Calculated properties

r²SCAN+rVV10 predicts that BaSe3 in P-421m has an energy above the convex hull of 0.0 meV per atom, a cohesive energy of 3.85 eV per atom and a density ρ of 5.51 g/cc. In the lab, it shows a density of 5.52 g/cm³ (BaS3 type, X-ray powder diffraction).
r²SCAN+rVV10 gives YbICl2 in C2/m an energy above the convex hull of 38 meV per atom, a cohesive energy of 3.65 eV per atom, a density ρ of 4.67 g/cc and a spin-orbit-corrected formation energy per atom of -2.090 eV per atom.
r²SCAN+rVV10 gives Rb3Dy3PaS8 in R-3m (remark: 4f levels left out) an energy above the convex hull of 11 meV per atom, a density ρ of 4.73 g/cc and a total magnetic moment μ_tot excluding 4f electrons of 0.00 μB per formula unit.
r²SCAN+rVV10 predicts that C10H5ClO3 in P-1 has an energy above the convex hull of 306 meV per atom, a cohesive energy of 5.42 eV per atom and a density ρ of 1.74 g/cc.
r²SCAN+U+rVV10 gives ordered TiI0.5Br1.5 in Pmn21 an energy above the convex hull of 10 meV per atom, a density ρ of 4.35 g/cc and a spin-orbit-corrected formation energy per atom of -1.336 eV per atom.
r²SCAN+U gives TiNpCdO6 in P-31c an energy above the convex hull of 40 meV per atom and a density ρ of 6.98 g/cc.
r²SCAN+rVV10 gives C8H16N2O12Se2V2 in P-1 an energy above the convex hull of 217 meV per atom, a cohesive energy of 4.57 eV per atom and a density ρ of 2.41 g/cc.
r²SCAN+rVV10 gives CdCaSrBr6 in P-31c an energy above the convex hull of 34 meV per atom, a cohesive energy of 3.49 eV per atom and a density ρ of 4.07 g/cc.